alpha-silver gallium oxide [R3̄m], self-trapped electron polaron
functional: r2SCAN
remark: no self-trapped carrier was found
E_ST: 0.00 eV

Ta2FePtSn2 [I-42d], self-trapped hole
functional: r2SCAN
remark: no self-trapped carrier was found
E_ST: 0.00 eV

Ni₂Sc₂O₇ [Fd3̄m], self-trapped electron polaron
functional: r2SCAN
remark: no self-trapped carrier was found
E_ST: 0.00 eV

RbH2PO3 [P21/c], self-trapped hole
functional: r2SCAN
E_ST: 1.53 eV
level position above the VBM: 3.36 eV
lattice distortion energy: 1.83 eV

Ba2GeSb4S10 [P42/mbc], self-trapped hole
functional: r2SCAN+rVV10
remark: no self-trapped carrier was found
E_ST: 0.00 eV

MgGa₂GeN₄ [I4̄2m], hole self-trapping
functional: r2SCAN
remark: no self-trapped carrier was found
E_ST: 0.00 eV

Mg₆GeO₈ [Fm3̄m], hole self-trapping
functional: r2SCAN
E_ST: 0.73 eV
level position above the VBM: 2.27 eV
lattice distortion energy: 1.54 eV

GeSi₂O₆ [C2/c], self-trapped electron polaron
functional: r2SCAN
E_ST: 0.81 eV
depth of the level below the bottom of the conduction band: 3.16 eV
lattice distortion energy: 2.35 eV
hopping activation energy E_a: 0.81 eV

C19H9F6O3P [R-3c], self-trapped hole
functional: r2SCAN+rVV10
remark: no self-trapped carrier was found
E_ST: 0.00 eV

α-PbO2-type germania, hole self-trapping
functional: r2SCAN
E_ST: 0.62 eV
level position above the VBM: 1.77 eV
lattice distortion energy: 1.15 eV

cadmium cyanamide [R3̄m], hole self-trapping
functional: r2SCAN
remark: no self-trapped carrier was found
E_ST: 0.00 eV

ordered CuGaSe₁.₅S₀.₅ [C2], hole self-trapping
functional: r2SCAN
remark: no self-trapped carrier was found
E_ST: 0.00 eV